sarcopside Fe<sub>3</sub>O<sub>8</sub>P<sub>2</sub> (space group P2<sub>1</sub>/c); r²SCAN+U; heat capacity at 50 K and constant volume 30 J/(mol K); heat capacity at 100 K and constant volume 92 J/(mol K); heat capacity at 200 K and constant volume 174 J/(mol K); heat capacity at 298 K and constant volume 221 J/(mol K); heat capacity at 600 K and constant volume 285 J/(mol K); heat capacity at 1000 K and constant volume 308 J/(mol K)
monoclinic Ag<sub>5</sub>S<sub>6</sub>Sr<sub>2</sub>Y (space group C2/m); r2SCAN; heat capacity at 50 K and constant volume 140 J/(mol K); heat capacity at 100 K and constant volume 241 J/(mol K); heat capacity at 200 K and constant volume 312 J/(mol K); heat capacity at 298 K and constant volume 332 J/(mol K); heat capacity at 600 K and constant volume 344 J/(mol K); heat capacity at 1000 K and constant volume 347 J/(mol K)
monoclinic BiLa<sub>2</sub>NiO<sub>6</sub> (space group P2<sub>1</sub>/c); r²SCAN+U; heat capacity at 50 K and constant volume 46 J/(mol K); heat capacity at 100 K and constant volume 110 J/(mol K); heat capacity at 200 K and constant volume 186 J/(mol K); heat capacity at 298 K and constant volume 216 J/(mol K); heat capacity at 600 K and constant volume 240 J/(mol K); heat capacity at 1000 K and constant volume 246 J/(mol K)
trigonal Cu<sub>3</sub>P<sub>2</sub>S<sub>8</sub> (space group P-3m1); r²SCAN+rVV10; heat capacity at 50 K and constant volume 77 J/(mol K); heat capacity at 100 K and constant volume 161 J/(mol K); heat capacity at 200 K and constant volume 247 J/(mol K); heat capacity at 298 K and constant volume 282 J/(mol K); heat capacity at 600 K and constant volume 312 J/(mol K); heat capacity at 1000 K and constant volume 320 J/(mol K)
monoclinic ordered CaSe<sub>0.2</sub>S<sub>0.8</sub> (space group C2/m); r2SCAN; heat capacity at 50 K and constant volume 9.0 J/(mol K); heat capacity at 100 K and constant volume 27.8 J/(mol K); heat capacity at 200 K and constant volume 42.4 J/(mol K); heat capacity at 298 K and constant volume 46.2 J/(mol K); heat capacity at 600 K and constant volume 49.0 J/(mol K); heat capacity at 1000 K and constant volume 49.6 J/(mol K)
monoclinic H<sub>8</sub>O<sub>8</sub>SnSr<sub>2</sub> (space group P2<sub>1</sub>/c); r2SCAN; heat capacity at 50 K and constant volume 48 J/(mol K); heat capacity at 100 K and constant volume 122 J/(mol K); heat capacity at 200 K and constant volume 220 J/(mol K); heat capacity at 298 K and constant volume 277 J/(mol K); heat capacity at 600 K and constant volume 359 J/(mol K); heat capacity at 1000 K and constant volume 399 J/(mol K)
hexagonal BRh; r2SCAN; heat capacity at 50 K and constant volume 5.2 J/(mol K); heat capacity at 100 K and constant volume 16.6 J/(mol K); heat capacity at 200 K and constant volume 31.8 J/(mol K); heat capacity at 298 K and constant volume 39.6 J/(mol K); heat capacity at 600 K and constant volume 46.8 J/(mol K); heat capacity at 1000 K and constant volume 48.8 J/(mol K)
orthorhombic Al<sub>4</sub>BaS<sub>7</sub> (space group Pmn2<sub>1</sub>); r2SCAN; heat capacity at 50 K and constant volume 66 J/(mol K); heat capacity at 100 K and constant volume 134 J/(mol K); heat capacity at 200 K and constant volume 218 J/(mol K); heat capacity at 298 K and constant volume 254 J/(mol K); heat capacity at 600 K and constant volume 287 J/(mol K); heat capacity at 1000 K and constant volume 295 J/(mol K)
cubic AsCa<sub>3</sub>Cl<sub>3</sub> (space group Pm-3m); r²SCAN+rVV10; heat capacity at 50 K and constant volume 53.9 J/(mol K); heat capacity at 100 K and constant volume 116.2 J/(mol K); heat capacity at 200 K and constant volume 155.4 J/(mol K); heat capacity at 298 K and constant volume 165.2 J/(mol K); heat capacity at 600 K and constant volume 172.2 J/(mol K); heat capacity at 1000 K and constant volume 173.6 J/(mol K)
orthorhombic AlBa<sub>3</sub>P<sub>3</sub> (space group Cmce); r²SCAN+rVV10; heat capacity at 50 K and constant volume 64.4 J/(mol K); heat capacity at 100 K and constant volume 112.7 J/(mol K); heat capacity at 200 K and constant volume 151.2 J/(mol K); heat capacity at 298 K and constant volume 162.4 J/(mol K); heat capacity at 600 K and constant volume 171.5 J/(mol K); heat capacity at 1000 K and constant volume 173.6 J/(mol K)
orthorhombic B<sub>2</sub>Ca<sub>2</sub>O<sub>5</sub> (space group P2<sub>1</sub>2<sub>1</sub>2<sub>1</sub>); r2SCAN; heat capacity at 50 K and constant volume 17.1 J/(mol K); heat capacity at 100 K and constant volume 59.4 J/(mol K); heat capacity at 200 K and constant volume 113.4 J/(mol K); heat capacity at 298 K and constant volume 144.0 J/(mol K); heat capacity at 600 K and constant volume 189.9 J/(mol K); heat capacity at 1000 K and constant volume 209.7 J/(mol K) [observed: B2Ca2O5 (P21/c): heat capacity = 147.1 J/(mol K) (298 K)]
rhombohedral In<sub>6</sub>O<sub>12</sub>Re (space group R-3); r2SCAN; heat capacity at 50 K and constant volume 72 J/(mol K); heat capacity at 100 K and constant volume 169 J/(mol K); heat capacity at 200 K and constant volume 304 J/(mol K); heat capacity at 298 K and constant volume 374 J/(mol K); heat capacity at 600 K and constant volume 443 J/(mol K); heat capacity at 1000 K and constant volume 462 J/(mol K)
V4Al23 (space group P63/mmc); r2SCAN; heat capacity at 50 K and constant volume 65 J/(mol K); heat capacity at 100 K and constant volume 273 J/(mol K); heat capacity at 200 K and constant volume 513 J/(mol K); heat capacity at 298 K and constant volume 591 J/(mol K); heat capacity at 600 K and constant volume 651 J/(mol K); heat capacity at 1000 K and constant volume 664 J/(mol K)
tetragonal BaCa<sub>2</sub>PSb (space group P4mm); r²SCAN+rVV10; heat capacity at 50 K and constant volume 51.5 J/(mol K); heat capacity at 100 K and constant volume 86.5 J/(mol K); heat capacity at 200 K and constant volume 111.0 J/(mol K); heat capacity at 298 K and constant volume 118.0 J/(mol K); heat capacity at 600 K and constant volume 123.0 J/(mol K); heat capacity at 1000 K and constant volume 124.0 J/(mol K)
monoclinic Na<sub>2</sub>O<sub>5</sub>Si<sub>2</sub> (space group P2<sub>1</sub>/c); r2SCAN; heat capacity at 50 K and constant volume 20.7 J/(mol K); heat capacity at 100 K and constant volume 64.8 J/(mol K); heat capacity at 200 K and constant volume 120.6 J/(mol K); heat capacity at 298 K and constant volume 153.0 J/(mol K); heat capacity at 600 K and constant volume 197.1 J/(mol K); heat capacity at 1000 K and constant volume 213.3 J/(mol K) [observed: Na2O5Si2 (SOL-A): heat capacity = 37.404 cal/(mol K) (298 K)]
Na6CdCl8 (space group Fm-3m); r2SCAN; heat capacity at 50 K and constant volume 120 J/(mol K); heat capacity at 100 K and constant volume 260 J/(mol K); heat capacity at 200 K and constant volume 339 J/(mol K); heat capacity at 298 K and constant volume 357 J/(mol K); heat capacity at 600 K and constant volume 370 J/(mol K); heat capacity at 1000 K and constant volume 372 J/(mol K)
trigonal CoF<sub>6</sub>MgZn (space group P-31c); r²SCAN+U; heat capacity at 50 K and constant volume 25.2 J/(mol K); heat capacity at 100 K and constant volume 81.0 J/(mol K); heat capacity at 200 K and constant volume 158.4 J/(mol K); heat capacity at 298 K and constant volume 189.9 J/(mol K); heat capacity at 600 K and constant volume 215.1 J/(mol K); heat capacity at 1000 K and constant volume 220.5 J/(mol K)
triclinic AuIn<sub>3</sub>O<sub>6</sub> (space group P-1); r2SCAN; heat capacity at 50 K and constant volume 35 J/(mol K); heat capacity at 100 K and constant volume 87 J/(mol K); heat capacity at 200 K and constant volume 160 J/(mol K); heat capacity at 298 K and constant volume 197 J/(mol K); heat capacity at 600 K and constant volume 234 J/(mol K); heat capacity at 1000 K and constant volume 243 J/(mol K)
Ni7Pt (space group Fm-3m); r2SCAN; heat capacity at 50 K and constant volume 36.0 J/(mol K); heat capacity at 100 K and constant volume 110.4 J/(mol K); heat capacity at 200 K and constant volume 168.8 J/(mol K); heat capacity at 298 K and constant volume 184.8 J/(mol K); heat capacity at 600 K and constant volume 196.0 J/(mol K); heat capacity at 1000 K and constant volume 198.4 J/(mol K)
antiperovskite Ca<sub>3</sub>GeN; r2SCAN; heat capacity at 50 K and constant volume 34.5 J/(mol K); heat capacity at 100 K and constant volume 71.5 J/(mol K); heat capacity at 200 K and constant volume 103.0 J/(mol K); heat capacity at 298 K and constant volume 113.5 J/(mol K); heat capacity at 600 K and constant volume 121.5 J/(mol K); heat capacity at 1000 K and constant volume 123.5 J/(mol K)
tetragonal Br<sub>2</sub>Cl<sub>4</sub>PtTl<sub>2</sub> (space group I4/mmm); r²SCAN+rVV10; heat capacity at 50 K and constant volume 111.6 J/(mol K); heat capacity at 100 K and constant volume 163.8 J/(mol K); heat capacity at 200 K and constant volume 202.5 J/(mol K); heat capacity at 298 K and constant volume 213.3 J/(mol K); heat capacity at 600 K and constant volume 221.4 J/(mol K); heat capacity at 1000 K and constant volume 223.2 J/(mol K)
orthorhombic MgO<sub>5</sub>Zr<sub>2</sub> (space group Cmcm); r2SCAN; heat capacity at 50 K and constant volume 16.0 J/(mol K); heat capacity at 100 K and constant volume 56.0 J/(mol K); heat capacity at 200 K and constant volume 119.2 J/(mol K); heat capacity at 298 K and constant volume 152.0 J/(mol K); heat capacity at 600 K and constant volume 184.8 J/(mol K); heat capacity at 1000 K and constant volume 193.6 J/(mol K)
BAM (AlB<sub>14</sub>Mg); r2SCAN; heat capacity at 50 K and constant volume 8 J/(mol K); heat capacity at 100 K and constant volume 35 J/(mol K); heat capacity at 200 K and constant volume 118 J/(mol K); heat capacity at 298 K and constant volume 202 J/(mol K); heat capacity at 600 K and constant volume 326 J/(mol K); heat capacity at 1000 K and constant volume 370 J/(mol K)
GdCuO3 (space group Pnma); r2SCAN; heat capacity at 50 K and constant volume 15.5 J/(mol K); heat capacity at 100 K and constant volume 41.0 J/(mol K); heat capacity at 200 K and constant volume 79.0 J/(mol K); heat capacity at 298 K and constant volume 98.5 J/(mol K); heat capacity at 600 K and constant volume 117.0 J/(mol K); heat capacity at 1000 K and constant volume 122.0 J/(mol K)